Computed values

crystal  symmetry  functional  result
TlSr2IO6  R3  r2SCAN  number of 2p electrons per oxygen atom in filled states 5.1; O 2p-band center vs. VBM (occupied states) -2.28 eV
NbRuPt<sub>2</sub>  P4/mmm, #123  r2SCAN  number of 4d electrons per niobium atom in filled states 4.0; Nb 4d-band center vs. E<sub>F</sub> (occupied states) -3.67 eV; number of 4d electrons per ruthenium atom in filled states 7.3; Ru 4d-band center vs. E<sub>F</sub> (occupied states) -2.70 eV; number of 5d electrons per platinum atom in filled states 8.8; Pt 5d-band center vs. E<sub>F</sub> (occupied states) -4.34 eV
BaPdZn<sub>2</sub>Ga  Imm2, #44  r2SCAN  number of 5p electrons per barium atom in filled states 6.0; Ba 5p-band center vs. E<sub>F</sub> (occupied states) -13.48 eV; number of 4d electrons per palladium atom in filled states 9.5; Pd 4d-band center vs. E<sub>F</sub> (occupied states) -2.93 eV; number of 3d electrons per zinc atom in filled states 10; Zn 3d-band center vs. E<sub>F</sub> (occupied states) -7.30 eV
MoCoP<sub>2</sub>  P6<sub>3</sub>/mmc, #194  r2SCAN  number of 4d electrons per molybdenum atom in filled states 5.5; Mo 4d-band center vs. E<sub>F</sub> (occupied states) -3.31 eV; number of 3d electrons per cobalt atom in filled states 8.0; Co 3d-band center vs. E<sub>F</sub> (occupied states) -2.32 eV; number of 3p electrons per phosphorus atom in filled states 3.5; P 3p-band center vs. E<sub>F</sub> (occupied states) -4.87 eV
Nb<sub>3</sub>VMo<sub>8</sub>  Immm, #71  r2SCAN  number of 4d electrons per niobium atom in filled states 4.2; Nb 4d-band center vs. E<sub>F</sub> (occupied states) -2.44 eV; number of 3d electrons per vanadium atom in filled states 3.8; V 3d-band center vs. E<sub>F</sub> (occupied states) -1.73 eV; number of 4d electrons per molybdenum atom in filled states 5.2; Mo 4d-band center vs. E<sub>F</sub> (occupied states) -2.48 eV
Ba2Ag4Ga3Sn  P-4m2  r2SCAN  number of 5p electrons per barium atom in filled states 6.0; Ba 5p-band center vs. E<sub>F</sub> (occupied states) -13.67 eV; number of 4d electrons per silver atom in filled states 9.8; Ag 4d-band center vs. E<sub>F</sub> (occupied states) -5.12 eV; number of 4s electrons per gallium atom in filled states 1.5; Ga 4s-band center vs. E<sub>F</sub> (occupied states) -6.02 eV
PuI<sub>2</sub>Cl  Immm, #71  r²SCAN+rVV10  number of 6d electrons per plutonium atom in filled states 1.9; number of 5f electrons per plutonium atom in filled states 5.3; Pu 5f-band center vs. VBM (occupied states) -0.64 eV; number of 5p electrons per iodine atom in filled states 5.2; I 5p-band center vs. VBM (occupied states) -2.08 eV; number of 3p electrons per chlorine atom in filled states 5.3
Hf<sub>4</sub>CuGa  P4/mcc, #124  r2SCAN  number of 5d electrons per hafnium atom in filled states 3.0; Hf 5d-band center vs. E<sub>F</sub> (occupied states) -1.43 eV; number of 3d electrons per copper atom in filled states 9.6; Cu 3d-band center vs. E<sub>F</sub> (occupied states) -3.72 eV; number of 4s electrons per gallium atom in filled states 1.0; Ga 4s-band center vs. E<sub>F</sub> (occupied states) -6.67 eV
YInTe2  P2/m  r²SCAN+rVV10  number of 5p electrons per tellurium atom in filled states 4.6; Te 5p-band center vs. VBM (occupied states) -2.52 eV
CaAgAl4  C2/m  r2SCAN  number of 4d electrons per silver atom in filled states 9.7; Ag 4d-band center vs. E<sub>F</sub> (occupied states) -6.06 eV; number of 3p electrons per aluminum atom in filled states 2.4; Al 3p-band center vs. E<sub>F</sub> (occupied states) -3.34 eV
ThTiAsO  P4/nmm, #129  r2SCAN  number of 4s electrons per arsenic atom in filled states 1.5; As 4s-band center vs. E<sub>F</sub> (occupied states) -11.59 eV; number of 4p electrons per arsenic atom in filled states 3.8; As 4p-band center vs. E<sub>F</sub> (occupied states) -3.56 eV; number of 2p electrons per oxygen atom in filled states 4.6; O 2p-band center vs. E<sub>F</sub> (occupied states) -5.90 eV
InNb(PO4)2(SO4)  Cc  r2SCAN  number of 5s electrons per indium atom in filled states 0.5; In 5s-band center vs. VBM (occupied states) -7.00 eV; number of 5p electrons per indium atom in filled states 0.8; In 5p-band center vs. VBM (occupied states) -5.19 eV; number of 4d electrons per niobium atom in filled states 2.5; Nb 4d-band center vs. VBM (occupied states) -4.82 eV
InGa2Bi2  P4/mbm  r²SCAN+rVV10  number of 5s electrons per indium atom in filled states 1.6; In 5s-band center vs. E<sub>F</sub> (occupied states) -4.15 eV; number of 5p electrons per indium atom in filled states 1.4; number of 4s electrons per gallium atom in filled states 1.4; Ga 4s-band center vs. E<sub>F</sub> (occupied states) -5.36 eV; number of 4p electrons per gallium atom in filled states 1.9
MnPt<sub>6</sub>Sb  P4/mmm, #123  r2SCAN  number of 3d electrons per manganese atom in filled states 5.4; Mn 3d-band center vs. E<sub>F</sub> (occupied states) -2.91 eV; number of 5d electrons per platinum atom in filled states 9.0; Pt 5d-band center vs. E<sub>F</sub> (occupied states) -3.45 eV; number of 5s electrons per antimony atom in filled states 1.7; Sb 5s-band center vs. E<sub>F</sub> (occupied states) -10.14 eV
CeNi2Sn2  I4/mmm  r2SCAN  number of 5s electrons per tin atom in filled states 1.4; Sn 5s-band center vs. E<sub>F</sub> (occupied states) -7.85 eV; number of 5p electrons per tin atom in filled states 3.0; Sn 5p-band center vs. E<sub>F</sub> (occupied states) -2.90 eV
Pd<sub>5</sub>AlSn  P4/mmm, #123  r2SCAN  number of 5p electrons per tin atom in filled states 2.5; Sn 5p-band center vs. E<sub>F</sub> (occupied states) -3.11 eV
TiNi  P-3  r2SCAN  number of 3d electrons per titanium atom in filled states 3.0; Ti 3d-band center vs. E<sub>F</sub> (occupied states) -2.14 eV; number of 3d electrons per nickel atom in filled states 8.8; Ni 3d-band center vs. E<sub>F</sub> (occupied states) -2.47 eV
La<sub>2</sub>Ni<sub>3</sub>PtP<sub>4</sub>  P-4m2, #115  r2SCAN  number of 5d electrons per lanthanum atom in filled states 2.4; number of 4f electrons per lanthanum atom in filled states 0.2; La 4f-band center vs. E<sub>F</sub> (occupied states) -2.37 eV; number of 3d electrons per nickel atom in filled states 8.8; Ni 3d-band center vs. E<sub>F</sub> (occupied states) -2.39 eV; number of 5d electrons per platinum atom in filled states 8.9
SnSb<sub>3</sub>Se<sub>6</sub>  P2<sub>1</sub>/m, #11  r²SCAN+rVV10  number of 4p electrons per selenium atom in filled states 4.4; Se 4p-band center vs. E<sub>F</sub> (occupied states) -2.72 eV
NaCoGaF<sub>6</sub>  P-31c, #163  r²SCAN+U  number of 2p electrons per fluorine atom in filled states 5.6; F 2p-band center vs. VBM (occupied states) -3.69 eV
ScPd<sub>6</sub>Bi  P4/mmm, #123  r2SCAN  number of 6p electrons per bismuth atom in filled states 3.0; Bi 6p-band center vs. E<sub>F</sub> (occupied states) -4.64 eV
La2NiZn5  Cmcm  r2SCAN  number of 3d electrons per zinc atom in filled states 10; Zn 3d-band center vs. E<sub>F</sub> (occupied states) -7.35 eV
Li<sub>4</sub>WO<sub>5</sub>  P-1, #2  r2SCAN  number of 5d electrons per tungsten atom in filled states 3.1; W 5d-band center vs. VBM (occupied states) -4.15 eV; number of 2p electrons per oxygen atom in filled states 5.1; O 2p-band center vs. VBM (occupied states) -2.02 eV
TaCo<sub>5</sub>Ga<sub>4</sub>  P4/mmm, #123  r2SCAN  number of 4p electrons per gallium atom in filled states 2.4; Ga 4p-band center vs. E<sub>F</sub> (occupied states) -4.53 eV
Rb<sub>3</sub>Mn<sub>2</sub>F<sub>7</sub>  I4/mmm, #139  r²SCAN+U  number of 4p electrons per rubidium atom in filled states 6.0; Rb 4p-band center vs. VBM (occupied states) -9.64 eV; number of 3d electrons per manganese atom in filled states 5.2; Mn 3d-band center vs. VBM (occupied states) -1.63 eV; number of 2p electrons per fluorine atom in filled states 5.8; F 2p-band center vs. VBM (occupied states) -3.82 eV
Ca7Ga3N2  Cmmm  r2SCAN  number of 4s electrons per gallium atom in filled states 1.5; Ga 4s-band center vs. E<sub>F</sub> (occupied states) -5.56 eV; number of 4p electrons per gallium atom in filled states 3.0; Ga 4p-band center vs. E<sub>F</sub> (occupied states) -1.00 eV; number of 2p electrons per nitrogen atom in filled states 4.9; N 2p-band center vs. E<sub>F</sub> (occupied states) -1.97 eV
YRh<sub>2</sub>Al<sub>9</sub>  I4<sub>1</sub>/amd, #141  r2SCAN  number of 4d electrons per yttrium atom in filled states 2.1; Y 4d-band center vs. E<sub>F</sub> (occupied states) -2.53 eV; number of 4d electrons per rhodium atom in filled states 8.5; Rh 4d-band center vs. E<sub>F</sub> (occupied states) -3.62 eV; number of 3p electrons per aluminum atom in filled states 2.2; Al 3p-band center vs. E<sub>F</sub> (occupied states) -4.36 eV
UH8C14O6  C2/m  r²SCAN+rVV10  number of 2p electrons per carbon atom in filled states 2.7; C 2p-band center vs. VBM (occupied states) -4.63 eV; number of 2p electrons per oxygen atom in filled states 4.5; O 2p-band center vs. VBM (occupied states) -3.61 eV
CsNiNbO<sub>2</sub>F<sub>4</sub>  C2, #5  r²SCAN+U  number of 5p electrons per cesium atom in filled states 6.0; Cs 5p-band center vs. VBM (occupied states) -6.26 eV; number of 3d electrons per nickel atom in filled states 8.1; Ni 3d-band center vs. VBM (occupied states) -1.80 eV; number of 4d electrons per niobium atom in filled states 2.4; Nb 4d-band center vs. VBM (occupied states) -3.77 eV
V<sub>2</sub>Ni<sub>21</sub>B<sub>6</sub>  Fm-3m, #225  r2SCAN  number of 3d electrons per vanadium atom in filled states 3.8; V 3d-band center vs. E<sub>F</sub> (occupied states) -2.57 eV; number of 3d electrons per nickel atom in filled states 8.8; Ni 3d-band center vs. E<sub>F</sub> (occupied states) -2.32 eV; number of 2p electrons per boron atom in filled states 2.8; B 2p-band center vs. E<sub>F</sub> (occupied states) -4.95 eV
C<sub>7</sub>H<sub>10</sub>F<sub>6</sub>O<sub>3</sub>  P2<sub>1</sub>, #4  r²SCAN+rVV10  number of 2p electrons per carbon atom in filled states 2.4; C 2p-band center vs. VBM (occupied states) -4.98 eV; number of 1s electrons per hydrogen atom in filled states 0.6; H 1s-band center vs. VBM (occupied states) -4.71 eV; number of 2p electrons per oxygen atom in filled states 4.8; O 2p-band center vs. VBM (occupied states) -3.14 eV
Ba<sub>6</sub>PtAg<sub>3</sub>  P2<sub>1</sub>/c, #14  r2SCAN  number of 5p electrons per barium atom in filled states 6.0; Ba 5p-band center vs. E<sub>F</sub> (occupied states) -14.43 eV; number of 5d electrons per platinum atom in filled states 9.5; Pt 5d-band center vs. E<sub>F</sub> (occupied states) -3.15 eV; number of 4d electrons per silver atom in filled states 9.9; Ag 4d-band center vs. E<sub>F</sub> (occupied states) -4.90 eV